DFT results

DFT-PBEsol predicts that NbVN in P3m1 has a cell volume of 35.70 Å³ and a number of formula units Z of 1.
MACE-MPA-0 (machine-learned potential) predicts that NiVGe in P4/nmm has a cell volume of 77.34 Å³, a number of atoms in the cell of 6 and a volume per atom of 12.89 Å³.
GFN1-xTB (tight binding) predicts that SiSn in Pm has a cell volume of 207.9 Å³ and a number of formula units Z of 4.
DFT-r2SCAN predicts that TaReO6 in P21 has a cell volume (16 atoms) of 213.0 Å³.
DFT-r2SCAN predicts that TiHf₇Ba₈O₂₄ in P4mm has a cell volume of 575.6 Å³ and a number of atoms in the cell of 40.
MACE-MPA-0 (machine-learned potential) predicts that AgTlSTe in I212121 has a cell volume (16 atoms) of 494.1 Å³.
r2SCAN+rVV10 gives GeSiTe₃ in P3̄1m a cell volume (Z = 2) of 290.0 Å³.
HSEsol predicts that CuBiW2O8 in P1 has a cell volume of 157.0 Å³ and a number of atoms in the cell of 12.
DFT-r2SCAN predicts that AlTi₃C₄ in Pm3̄m has a cell volume of 80.32 Å³ and a number of formula units Z of 1.
DFT-r2SCAN predicts that MnCaAs₂ in P4/nmm has a cell volume of 168.2 Å³ and a number of atoms in the cell of 8.
DFT-HSE06 predicts that Ba3WO6 in R-3 has a cell volume (hexagonal axes) of 1102 Å³ and a number of atoms in the cell of 60.
vdW-DF3-opt2 predicts that alpha-ZrNCl in Pmmn has a cell volume (6 atoms) of 117.4 Å³.
DFT-HSE06 gives In₃NiCo₂ in C2/m a cell volume (12 atoms) of 184.4 Å³.
MACE-MPA-0 (machine-learned potential) gives Pt2Co5NiGe4 in Fmm2 a cell volume of 633.3 Å³ and a number of atoms in the cell of 48.
DFT-r2SCAN predicts that Zr3Ir2In3 in P-62m has a cell volume of 161.5 Å³ and a number of formula units Z of 1.
N12 gives AgYSSe in R3̄m a cell volume (hexagonal axes) of 538.9 Å³ and a number of formula units Z of 6.
DFT-r2SCAN predicts that TiLaSbO₆ in P312 has a cell volume (9 atoms) of 122.7 Å³.
DFT-HSE06 gives SrPdH4 in Immm a cell volume of 149.6 Å³ and a number of formula units Z of 2.
DFT-r2SCAN predicts that AlAgPtPd in P4mm has a cell volume of 60.52 Å³, a number of atoms in the cell of 4 and a volume per atom of 15.13 Å³.
DFT-r2SCAN gives AlRh₄Mg₃ in P4/mmm a cell volume of 114.5 Å³ and a number of atoms in the cell of 8.
r2SCAN+rVV10 gives AlYTe in P3̄m1 a cell volume (Z = 2) of 177.4 Å³.
DFT-r2SCAN predicts that InAgCuHo in P4/nmm has a cell volume (Z = 2) of 153.4 Å³ and a volume per atom of 19.17 Å³.
SevenNet-0 (machine-learned potential) predicts that AlGaIn₂O₆ in R3 has a cell volume (hexagonal axes) of 337.9 Å³ and a number of atoms in the cell of 30.
DFT-r2SCAN gives Fe₄YGe₂ in P4₂/mnm a cell volume (14 atoms) of 212.7 Å³.
HSE06+D3(BJ) gives ScPS₄ in P1̄ a cell volume (12 atoms) of 248.5 Å³ and a volume per atom of 20.70 Å³.
PET-OMat-S (machine-learned potential) gives InScN₂ in R3m a cell volume (hexagonal axes) of 184.4 Å³ and a number of formula units Z of 3.
rev-vdW-DF2 predicts that CdSn2Se2Te in C2 has a cell volume of 344.4 Å³ and a number of formula units Z of 2.
DFT-r2SCAN gives wurtzite ZnS in P63mc a cell volume of 78.27 Å³ and a number of atoms in the cell of 4.
DFT-PBEsol gives SnCuAg₂ in Pmm2 a cell volume (Z = 2) of 134.5 Å³.
r2SCAN+U predicts that MnCo₂SiO₆ in R3 has a cell volume (hexagonal axes) of 280.2 Å³ and a number of formula units Z of 3.
DFT-PBEsol predicts that NbY₂KO₆ in C2/m has a cell volume of 547.7 Å³ and a number of formula units Z of 4.
PET-OMAD-S (machine-learned potential) predicts that Ti2Pt2GeC in R3m has a cell volume (hexagonal axes, Z = 3) of 282.8 Å³.